First-principles data

At the r2SCAN level, Ca$_2$S$_5$Sc$_4$Si (space group P2/m) shows a volume of the conventional unit cell (12 atoms) of 237.5 Å³ and a volume per atom of 19.79 Å³.
According to r2SCAN, lithium silver hydride (Li$_2$AgH$_2$) (space group I4/mmm) has a volume of the conventional unit cell (10 atoms) of 99.80 Å³ and a volume per atom of 9.980 Å³.
According to HSE06, BrClCs$_2$I$_4$Pb (space group I4mm) has a volume of the conventional unit cell (Z = 2) of 811.0 Å³.
At the PET-OMAD-S (machine-learned potential) level, sodium silver chloride (Na$_2$Ag$_3$Cl$_5$) (space group C2/m) shows a volume of the conventional unit cell of 416.5 Å³, a number of atoms in the cell of 20 and a volume per atom of 20.83 Å³.
At the MACE-MPA-0+D3(BJ) (machine-learned potential) level, Al2TaNbO8 (space group Cm) shows a volume of the conventional unit cell of 289.3 Å³, a number of atoms in the cell of 24 and a volume per atom of 12.05 Å³.
According to HSE06, titanium palladium arsenide (Ti$_6$PdAs$_2$) (space group P-62m) has a volume of the conventional unit cell of 144.0 Å³ and a number of atoms in the cell of 9.
According to rev-vdW-DF2, CuGe$_2$O$_5$Sn (space group P3m1) has a volume of the conventional unit cell (9 atoms) of 132.8 Å³.
At the BEEF-vdW level, Al$_2$Cl$_2$SSe (space group P-1) shows a volume of the conventional unit cell of 339.6 Å³ and a number of formula units Z of 2.
At the PBEsol+D3(BJ) level, Hg2Ge2P3Bi (space group C2) shows a volume of the conventional unit cell (Z = 2) of 384.4 Å³.
According to MACE-MPA-0 (machine-learned potential), Cr3Fe2Al6 (space group Immm) has a volume of the conventional unit cell (Z = 2) of 309.9 Å³.
According to PET-OMat-S (machine-learned potential), the Rh-Ga compound RhGa$_4$ (space group P-42$_1$c) has a volume of the conventional unit cell of 168.1 Å³ and a number of formula units Z of 2.
According to PBEsol, MgAl (space group R-3m) has a volume of the conventional unit cell (hexagonal axes, 6 atoms) of 114.7 Å³.